According to r²SCAN+rVV10, silver thorium bromide (Ag2ThBr8) in C2/m has an electron mass (at 24° from [101]) of 1.0 m_e and an electron mass (at 3° from [10−1]) of 35 m_e.

According to r²SCAN+U, BaCo2SbF8 in P-1 has a resistivity times mean free path along worst axis of 994 ×10⁻¹⁶ Ω m² and a spin polarisation of current of -100 %.

According to r2SCAN, barium gold silicide (BaAu6Si) in R-3m has a resistivity times mean free path along worst axis of 22.5 ×10⁻¹⁶ Ω m².

At the r²SCAN+rVV10 level, LiTl3Te2Se6 in C2/m shows a field gradient Vzz (Li) of -0.027 ×10²¹ V/m², a field gradient's asymmetry (Li) of 0.03, a quadrupole coupling size (Li) of 0.026 MHz, a highest NQR line (Li) of 0.013 MHz, a field gradient Vzz (Te) of -3.29 ×10²¹ V/m² and a field gradient's asymmetry (Te) of 0.11.